Simulation summary

| compound | space group | system | theory | result |
|---|---|---|---|---|
| MnPd2Ga | No. 139 | - | MACE-MPA-0 (machine-learned potential) | min. optical phonon freq. at Γ (imag. as negative) 102.2 cm^-1 |
| Ba3Y2O6 | No. 139 | nitrogen-on-oxygen substitution, site 4e at 0 0 0.3 | HSE | ε(3+/2+) − E_v 0.97 eV; E_c − ε(3+/2+) 3.01 eV; ε(2+/1+) − E_v 1.63 eV; E_c − ε(2+/1+) 2.36 eV; ε(1+/0) − E_v 1.70 eV; E_c − ε(1+/0) 2.29 eV |